Computed values

According to DFT (r2SCAN), tetragonal FePd4Au3 (space group No. 123) has a plasma frequency of 5.68 eV, a rms Fermi velocity of 6.46 ×10⁵ m/s, a resistivity times mean free path of 11.3 ×10⁻¹⁶ Ω m², a lowest plasma frequency of 5.01 eV, a highest plasma frequency of 5.98 eV and a resistivity times mean free path along best axis of 9.64 ×10⁻¹⁶ Ω m². At the r²SCAN+rVV10 level, Pd2HfTe3 (space group P21/m) shows a plasma frequency of 2.57 eV, a rms Fermi velocity of 3.20 ×10⁵ m/s, a resistivity times mean free path of 26.2 ×10⁻¹⁶ Ω m², a lowest plasma frequency of 1.43 eV, a highest plasma frequency of 3.56 eV and a resistivity times mean free path along best axis of 14.3 ×10⁻¹⁶ Ω m². At the DFT (r2SCAN) level, MgPd2Zn2 (space group P4/mbm) shows a plasma frequency of 6.49 eV, a rms Fermi velocity of 8.84 ×10⁵ m/s, a resistivity times mean free path of 11.4 ×10⁻¹⁶ Ω m², a lowest plasma frequency of 6.00 eV, a highest plasma frequency of 6.72 eV and a resistivity times mean free path along best axis of 11.0 ×10⁻¹⁶ Ω m². At the DFT (r2SCAN) level, monoclinic ZnSc6Se3S2 (space group No. 12) shows a plasma frequency of 3.22 eV, a rms Fermi velocity of 4.59 ×10⁵ m/s, a resistivity times mean free path of 22.4 ×10⁻¹⁶ Ω m², a lowest plasma frequency of 2.73 eV, a highest plasma frequency of 3.45 eV and a resistivity times mean free path along best axis of 19.6 ×10⁻¹⁶ Ω m². At the DFT (r2SCAN) level, orthorhombic RhIr5Al6 (space group No. 65) shows a plasma frequency of 4.25 eV, a rms Fermi velocity of 6.66 ×10⁵ m/s, a resistivity times mean free path of 23.0 ×10⁻¹⁶ Ω m², a lowest plasma frequency of 4.15 eV, a highest plasma frequency of 4.36 eV and a resistivity times mean free path along best axis of 21.7 ×10⁻¹⁶ Ω m². At the r²SCAN+rVV10 level, AgCrTe4 (space group P2/m) shows a plasma frequency of 1.77 eV, a rms Fermi velocity of 3.40 ×10⁵ m/s, a resistivity times mean free path of 60.6 ×10⁻¹⁶ Ω m², a lowest plasma frequency of 0.98 eV, a highest plasma frequency of 2.07 eV and a resistivity times mean free path along best axis of 43.7 ×10⁻¹⁶ Ω m². According to r²SCAN+rVV10, La2SnSe5 (space group Pbam) has a plasma frequency of 0.65 eV, a rms Fermi velocity of 2.98 ×10⁵ m/s, a resistivity times mean free path of 375 ×10⁻¹⁶ Ω m², a lowest plasma frequency of 0.52 eV, a highest plasma frequency of 0.72 eV and a resistivity times mean free path along best axis of 306 ×10⁻¹⁶ Ω m². At the DFT (r2SCAN) level, HfTi2Se4 (space group C2/m) shows a plasma frequency of 1.08 eV, a rms Fermi velocity of 1.68 ×10⁵ m/s, a resistivity times mean free path of 80.1 ×10⁻¹⁶ Ω m², a lowest plasma frequency of 0.62 eV, a highest plasma frequency of 1.49 eV and a resistivity times mean free path along best axis of 45.2 ×10⁻¹⁶ Ω m². According to DFT (r2SCAN), hexagonal AuGe (space group No. 194) has a plasma frequency of 7.51 eV, a rms Fermi velocity of 11.4 ×10⁵ m/s, a resistivity times mean free path of 10.1 ×10⁻¹⁶ Ω m², a lowest plasma frequency of 7.11 eV, a highest plasma frequency of 7.70 eV and a resistivity times mean free path along best axis of 9.59 ×10⁻¹⁶ Ω m². According to DFT (r2SCAN), tetragonal LaNi2GaGe (space group No. 129) has a plasma frequency of 4.32 eV, a rms Fermi velocity of 3.97 ×10⁵ m/s, a resistivity times mean free path of 11.0 ×10⁻¹⁶ Ω m², a lowest plasma frequency of 3.36 eV, a highest plasma frequency of 4.73 eV and a resistivity times mean free path along best axis of 9.03 ×10⁻¹⁶ Ω m². At the DFT (r2SCAN) level, trigonal Ba3Pt2ScO9 (space group No. 164) shows a plasma frequency of 1.20 eV, a rms Fermi velocity of 1.12 ×10⁵ m/s, a resistivity times mean free path of 41.3 ×10⁻¹⁶ Ω m², a lowest plasma frequency of 1.16 eV, a highest plasma frequency of 1.26 eV and a resistivity times mean free path along best axis of 36.1 ×10⁻¹⁶ Ω m². According to r²SCAN+U, cubic EuAmZrTiO6 (space group No. 216) has a plasma frequency of 0.52 eV, a rms Fermi velocity of 1.26 ×10⁵ m/s, a resistivity times mean free path of 306 ×10⁻¹⁶ Ω m² and a spin polarisation of current of 100 %.